When Mo3Zn2O8 [P6_3mc, no. 186] is calculated with r2SCAN and r2SCAN+U (remark: signs depend on the cell's orientation), the Pockels coefficient (r51) is 3.53 pm/V, the Pockels coefficient (r13) is 2.09 pm/V and the Pockels coefficient (r33) is 1.35 pm/V.
We ran r²SCAN on Zr7CeO16 [P1, no. 1] and found that its volume is 12.2 Å³/atom.